Ti8GaC4 (space group I4/m, #87); r2SCAN; energy above the convex hull: 54 meV/atom; crystal binding energy relative to isolated atoms: 6.20 eV atom⁻¹; density of states at the Fermi level: 0.59 per eV per atom; band-structure Sommerfeld coefficient γ_band: 17.9 mJ/(mol K²); ρ: 4.80 g/cm^3